With r2SCAN, we obtain for Pd6AuIn in C2/m a colour parameter L* of 82, a CIE a* of 2, a b* coordinate in CIELAB colour space of 5 and a C* value in CIELAB color space of 5.